Q: What does HSE give for Tl4AtCl3 (space group Cmmm)?
A: The calculated bandgap is 2.40 eV.

Task: estimate the r²SCAN result for Cs4(O2)6Cl (space group Im-3).
Answer: average net Bader charge per Cs atom 0.91 e, average net Bader charge per Cl atom -0.87 e and average net Bader charge per O atom -0.23 e